Simulation summary

Within HSE, an Al_Cd center in rhombohedral CdAl4Sb4S [R3m] is found to have a transition level above valence band (+1/0) of 1.32 eV and a transition level below conduction band (+1/0) of 0.02 eV. A P_S center in hexagonal Na6MgS4 [P63mc] (2b site (1/3, 2/3, 0.06)) was studied in HSE (remark: further charges may be stable), where its transition level above valence band (+3/+1) equals 0.78 eV, its transition level below conduction band (+3/+1) equals 2.78 eV, its transition level above valence band (+1/0) equals 1.14 eV, its transition level below conduction band (+1/0) equals 2.42 eV, its transition level above valence band (0/-1) equals 1.85 eV and its transition level below conduction band (0/-1) equals 1.71 eV. An Au_Ag center in monoclinic AgAuCl4 [C2/c] was studied in r²SCAN+rVV10 with HSE06 band edges, where its transition level above valence band (+1/0) equals 0.49 eV and its transition level below conduction band (+1/0) equals 1.28 eV. A Ge_Pd center in monoclinic PdGeSeS2 [C2/m] was studied in DD-RSH-CAM (remark: further charges may be stable), where its transition level above valence band (+1/0) equals 0.83 eV and its transition level below conduction band (+1/0) equals 1.65 eV. Within PBE0, a V_Ge-Si_Ge pair in α-quartz GeO2 (remark: Si_Ge–v_Ge(0) has rearranged away from the named sites; the host may rearrange around Si_Ge–v_Ge(0); the host may rearrange around Si_Ge–v_Ge(-2); Si_Ge–v_Ge can rearrange into a lower defect) is found to have a transition level above valence band (0/-2) of 4.16 eV. A V_Li center in spodumene (LiAlSi2O6) was studied in DD-RSH-CAM (remark: further charges may be stable), where its transition level above valence band (0/-1) equals 2.61 eV and its transition level below conduction band (0/-1) equals 7.36 eV. Within r²SCAN with HSE06 band edges, F on O's site in Ca3WO6 [P21/c] (site 4e at 0.26 0.73 0.43) (remark: further charges may be stable) is found to have a transition level above valence band (+1/0) of 3.87 eV and a transition level below conduction band (+1/0) of 0.81 eV. O vacancy in SrNb2O6 [P21/c] (site 4e at 0.25 0.14 0.37) was studied in r²SCAN with HSE06 band edges (remark: further charges may be stable), where its transition level above valence band (+2/+1) equals 4.08 eV. Within PBE0, a Cu_i-Mg_Al pair in alpha-Al2O3 [R-3c] (remark: Mg_Al–Cu_i(+2) can rearrange into a lower defect; Mg_Al–Cu_i can rearrange into a lower defect) is found to have a transition level above valence band (+2/+1) of 1.59 eV. Within HSE, Hf on Y's site in Y3CuO6 [P-1] (site 1a at 0 0 0) (remark: further charges may be stable) is found to have a transition level above valence band (+1/0) of 1.17 eV and a transition level below conduction band (+1/0) of 1.09 eV. A V_Ba center in orthorhombic BaAgScS3 [Pnma] was studied in r²SCAN with HSE06 band edges, where its transition level above valence band (0/-1) equals 0.04 eV, its transition level below conduction band (0/-1) equals 1.85 eV, its transition level above valence band (-1/-2) equals 0.14 eV and its transition level below conduction band (-1/-2) equals 1.74 eV. Within r²SCAN+rVV10 with HSE06 band edges, Ce on In's site in InAl3Sb4 [P-43m] is found to have a transition level above valence band (+1/0) of 0.03 eV and a transition level below conduction band (+1/0) of 1.47 eV. A Cu_i center in orthorhombic ZrO2 [Pca21] was studied in HSE (remark: further charges may be stable), where its transition level above valence band (+3/+2) equals 0.40 eV, its transition level below conduction band (+3/+2) equals 5.11 eV, its transition level above valence band (+2/+1) equals 2.10 eV, its transition level below conduction band (+2/+1) equals 3.41 eV, its transition level above valence band (+1/-1) equals 4.53 eV and its transition level below conduction band (+1/-1) equals 0.97 eV. S on B's site in SrB2S4 [P21/c] (site 4e at 0.27 0.73 0.82) was studied in HSE (remark: further charges may be stable), where its transition level above valence band (0/-1) equals 1.28 eV, its transition level below conduction band (0/-1) equals 2.55 eV, its transition level above valence band (-1/-3) equals 2.25 eV and its transition level below conduction band (-1/-3) equals 1.58 eV. Within r²SCAN with HSE06 band edges, a Cr_Ti center in monoclinic Ba2Ti4O9F2 [C2/m] (Wyckoff site 4i, x = 0.17, y = 0, z = 0.23) (remark: further charges may be stable) is found to have a transition level above valence band (+2/+1) of 1.32 eV, a transition level below conduction band (+2/+1) of 2.79 eV, a transition level above valence band (+1/0) of 1.97 eV, a transition level below conduction band (+1/0) of 2.14 eV, a transition level above valence band (0/-1) of 2.29 eV and a transition level below conduction band (0/-1) of 1.82 eV. A Mg_Ga center in amorphous Ga2O3 (mean across sites) was studied in HSE (remark: this method failed its lab check; a learned potential made the glass), where its transition level above valence band (0/-1) equals 1.04 eV and its transition level below conduction band (0/-1) equals 2.71 eV. Within r²SCAN, a H_i-V_O pair in orthorhombic Si2N2O [Cmc21] (remark: the host may rearrange around v_O–H_i(-3); at or just beyond a band edge in HSE06) is found to have a transition level above valence band (-2/-3) of 6.20 eV. A Co_Ca center in tetragonal CaAu2O4 [I41/a] was studied in HSE, where its transition level above valence band (+1/0) equals 0.46 eV and its transition level below conduction band (+1/0) equals 2.89 eV. Within HSE, a Cu_Zn center in tetragonal Zn3P2S8 [P-4n2] (2a site at (0, 0, 0)) is found to have a transition level above valence band (0/-1) of 0.73 eV and a transition level below conduction band (0/-1) of 2.72 eV. A H_i center in monoclinic LaSiP3 [P21/c] was studied in DD-RSH-CAM, where its transition level above valence band (+1/-1) equals 0.95 eV and its transition level below conduction band (+1/-1) equals 0.26 eV. Within HSE, a H_i center in stannite-type Cu2HgSnTe4 is found to have a transition level above valence band (+1/0) of 0.39 eV and a transition level below conduction band (+1/0) of 0.00 eV. Within HSE, Al on Mg's site in MgZnO2 [R-3m] is found to have a transition level above valence band (+1/0) of 4.45 eV and a transition level below conduction band (+1/0) of 0.02 eV. Within HSE, Ca on Hf's site next to Si on Hf's site in monoclinic HfO2 [P21/c] (remark: some electrons of Ca_Hf–Si_Hf(-3) may be the host's own) is found to have a transition level above valence band (-2/-3) of 5.22 eV and a transition level below conduction band (-2/-3) of 0.47 eV. Within HSE, interstitial H in AgScP2Se6 [P-31c] is found to have a transition level above valence band (+1/-1) of 1.11 eV and a transition level below conduction band (+1/-1) of 1.28 eV. An As_Se center in monoclinic Na3SiSe4 [P21/c] (site multiplicity 4, Wyckoff letter e, coordinates 0.48 0.15 0.22) was studied in HSE, where its transition level above valence band (+1/0) equals 0.61 eV, its transition level below conduction band (+1/0) equals 2.12 eV, its transition level above valence band (0/-1) equals 1.57 eV and its transition level below conduction band (0/-1) equals 1.17 eV. A Nb_Hf center in tetragonal HfGeO4 [I41/a] was studied in HSE, where its transition level above valence band (+1/0) equals 3.35 eV, its transition level below conduction band (+1/0) equals 2.90 eV, its transition level above valence band (0/-1) equals 4.98 eV and its transition level below conduction band (0/-1) equals 1.26 eV. Within DD-RSH-CAM, Ta on Li's site in ferroelectric LiTaO3 [R3c] is found to have a transition level above valence band (+4/+3) of 5.12 eV, a transition level below conduction band (+4/+3) of 1.56 eV, a transition level above valence band (+3/+2) of 5.19 eV and a transition level below conduction band (+3/+2) of 1.49 eV. Within HSE, a H_i center in monoclinic GaNbO4 [C2/m] is found to have a transition level above valence band (+1/0) of 4.13 eV, a transition level below conduction band (+1/0) of 0.99 eV, a transition level above valence band (0/-1) of 4.55 eV and a transition level below conduction band (0/-1) of 0.57 eV. A Mn_Al center in tetragonal CaAl2Te4 [P4/nbm] (2c lattice site at (0.75, 0.25, 0) in reduced coordinates) was studied in HSE, where its transition level above valence band (0/-1) equals 0.33 eV and its transition level below conduction band (0/-1) equals 1.65 eV. Within r²SCAN+rVV10 with HSE06 band edges, O on I's site in Na2PbI4 [Cmmm] (site 4g at 0.24 0 0) (remark: further charges may be stable) is found to have a transition level above valence band (0/-1) of 0.81 eV and a transition level below conduction band (0/-1) of 2.75 eV. A Cl_O center in orthorhombic CaNb2O4 [Pbcm] (4d site at (0.49, 0.64, 0.25)) was studied in r²SCAN with HSE06 band edges (remark: further charges may be stable), where its transition level above valence band (0/-1) equals 1.06 eV. Within HSE, a N_O center in rhombohedral Ba3(AsO4)2 [R-3m] (Wyckoff position 18h (0.16, 0.84, 0.57)) is found to have a transition level above valence band (+1/0) of 1.35 eV, a transition level below conduction band (+1/0) of 4.93 eV, a transition level above valence band (0/-1) of 2.78 eV and a transition level below conduction band (0/-1) of 3.50 eV.